Computed values

We ran DFT-r2SCAN on Y<sub>2</sub>Pt<sub>9</sub>Bi (P4/mmm) and found that its energy above the ground-state hull is 54 meV atom⁻¹, its atomisation energy per atom is 5.85 eV atom⁻¹, its D(E<sub>F</sub>) is 0.45 per eV per atom, its bare Sommerfeld coefficient is 12.7 mJ/(mol K²), its mass density is 17.12 g/cm³ and its ΔH<sub>f</sub> (incl. SOC) is -0.646 eV atom⁻¹.

We ran PBEsol+DMFT on FeCuS (P4/nmm) and found that its Sommerfeld parameter γ is 4.524 mJ/(mol K²).

We ran DFT-r2SCAN on Tm<sub>2</sub>O<sub>2</sub>S (thulium oxysulfide) (P-3m1) and found that its heat capacity C<sub>v</sub> at 50 K is 20.5 J/(mol K), its heat capacity C<sub>v</sub> at 100 K is 51.0 J/(mol K), its heat capacity C<sub>v</sub> at 200 K is 88.0 J/(mol K), its heat capacity C<sub>v</sub> at 298 K is 104.5 J/(mol K), its heat capacity C<sub>v</sub> at 600 K is 119.0 J/(mol K) and its heat capacity C<sub>v</sub> at 1000 K is 122.5 J/(mol K).

We ran DFT-r2SCAN on Nb2GeB (P63/mmc) and found that its energy above the ground-state hull is 101 meV atom⁻¹, its atomisation energy per atom is 6.31 eV atom⁻¹, its D(E<sub>F</sub>) is 0.48 per eV per atom, its bare Sommerfeld coefficient is 4.56 mJ/(mol K²) and its mass density is 7.50 g/cm³.

Experimentally, PdTe2 (P-3m1) has a heat capacity of 76.74 J/(mol K) (300.74 K) and a standard entropy of 30.25 cal/(mol K) (298 K). When PdTe<sub>2</sub> (palladium ditelluride) (Pa-3) is calculated with DFT-PBEsol, the lowest optical phonon frequency at Γ (imaginary shown as negative) is 54.63 1/cm, the C<sub>p</sub> at 300 K is 74.22 J/(mol K) and the S at 298.15 K is 130.26 J/(mol K).

When RhCo<sub>2</sub>Pt<sub>2</sub> (C2/m) is calculated with PBEsol+DMFT, the Sommerfeld parameter γ is 73.45 mJ/(mol K²).

We ran PET-OMat, harmonic, on a structure that the potential relaxed and DFT didn't on Ni<sub>3</sub>Cu<sub>3</sub>Te (C2/m) and found that its upper-to-lower edge frequency ratio of the lowest phonon band gap (machine-learning potential, 1 if no gap) is 1, its E<sub>ZP</sub> (ML potential) is 31.6 meV atom⁻¹ and its vibrational contribution to the entropy at T = 298 K (ML potential) is 227.5 J/(mol K).

We ran PBEsol+DMFT on CsCoS<sub>2</sub> (Immm) and found that its Sommerfeld parameter γ is 22.464 mJ/(mol K²).